First-principles data

Compound, Symmetry, Case, Functional, Remark, Result
tilasite (CaMg(AsO₄)F), -, Mn on the Mg site (MnMg), r²SCAN with HSE06 band edges, -, emission width at 300 K (electron capture at charge +1) 0.80 eV
Sr₂Si₂Se₅, P2₁/c, "N on the Se site (NSe), Wyckoff position 4e at (0.09, 0.08, 0.94)", r²SCAN+rVV10 with HSE06 band edges, further charges may be stable, emission width at 300 K (electron capture at charge 0) 0.44 eV
NaY(PO₄)F, C2/m, Na vacancy (VNa), r²SCAN with HSE06 band edges, further charges may be stable, emission width at 300 K (electron capture at charge 0) 0.83 eV